Calculated properties

| compound | symmetry | theory | DOS at the Fermi level [per eV per atom] |
|---|---|---|---|
| CrFeIr | P-6m2 | r²SCAN | 0.49 |
| YSnBi | Cmcm | r2SCAN+rVV10 | 0.33 |
| NbFe4Ag | F-43m | r²SCAN | 0.99 |
| CaSc<sub>3</sub>Pd<sub>4</sub> | P4/mmm | r²SCAN | 0.55 |
| Ti<sub>10</sub>Ga<sub>3</sub>As<sub>3</sub> | P-62m | r²SCAN | 0.55 |
| GaTi<sub>5</sub>Se<sub>8</sub> | P1 | r²SCAN | 0.34 |
| La<sub>2</sub>Ir<sub>5</sub>AlB<sub>2</sub> | P4/mbm | r²SCAN | 0.25 |
| Sr<sub>2</sub>NiFeO<sub>6</sub> | Fm-3m | r2SCAN+U | 0.35 |
| ZnAs | P-1 | r²SCAN | 0.042 |
| SrIn6Sn4 | P-6m2 | r²SCAN | 0.50 |
| Bi<sub>2</sub>SbAs | R-3m | r2SCAN+rVV10 | 0.13 |
| HfNbMo4 | F-43m | r²SCAN | 0.56 |
| NbCrFe | Imma | r²SCAN | 0.89 |
| Mn<sub>3</sub>Co<sub>20</sub>B<sub>6</sub> | Fm-3m | r²SCAN | 0.75 |
| BaPtAs<sub>2</sub> | Cmcm | r²SCAN | 0.32 |
| Rh2VIn | I4/mmm | r²SCAN | 0.54 |
| Ba<sub>4</sub>AsOTe | Cmcm | r2SCAN+rVV10 | 0.58 |
| FeCuP | P4/nmm | r²SCAN | 0.20 |
| SrAuIn | P-62m | r²SCAN | 0.53 |
| CaIr<sub>2</sub>ZnSi | P4/nmm | r²SCAN | 0.23 |
| MgCo<sub>3</sub>Si<sub>7</sub> | R-3c | r²SCAN | 0.27 |
| Sc<sub>2</sub>C (discandium carbide) | P-31m | r²SCAN | 0.62 |
| ScVPd6 | P4/mmm | r²SCAN | 0.50 |
| Ir2ZnGe | P4/mmm | r²SCAN | 0.31 |
| Ba2Pd3PtGa4 | P-4m2 | r²SCAN | 0.52 |
| La2Al3 | Fdd2 | r²SCAN | 0.88 |
| MgIrP | P2<sub>1</sub>/c | r²SCAN | 0.13 |
| Y3Ni2Sn3 | Cmcm | r²SCAN | 0.37 |
| Heusler YPd2Pb | Fm-3m | r²SCAN | 0.46 |
| La3Pd2Zn2Si4 | Immm | r²SCAN | 0.54 |
| Ca<sub>2</sub>Au<sub>2</sub>ZnIn<sub>3</sub> | Cm | r²SCAN | 0.36 |
| Cu<sub>3</sub>PO<sub>4</sub> (copper(I) phosphate) | P-43m | r²SCAN | 0.11 |